Simulation summary

* Ni₂GaGe in No. 4: r2SCAN meta-GGA field gradient Vzz (Ga) -5.04 ×10²¹ V/m², field gradient's asymmetry (Ga) 0.12, quadrupole coupling size (Ga) 20.8 MHz, highest NQR line (Ga) 10.4 MHz, field gradient Vzz (Ge) -7.22 ×10²¹ V/m², field gradient's asymmetry (Ge) 0.18
* CsK₂BS₃ in No. 59: r2SCAN+rVV10 field gradient Vzz (Cs) -9.69 ×10²¹ V/m², field gradient's asymmetry (Cs) 0.24, quadrupole coupling size (Cs) 0.803 MHz, highest NQR line (Cs) 0.171 MHz, field gradient Vzz (K) 1.98 ×10²¹ V/m², field gradient's asymmetry (K) 0.30